Simulation summary

According to r2SCAN+D3(BJ), a 2D form of BSe (bilayer, parallel stacking, Se over B) has an interlayer binding energy Eb of the two sheets of 0.283 J/m².
At the HSE06 level, C8H8Br2N2OSTe (P-1) shows a calculated Eg of 2.2 eV.